[r2SCAN+rVV10] triclinic C₁₃H₁₂N₂O₃ in P1̄: valence-band separation E_v1 − E_v2 = 0.25 eV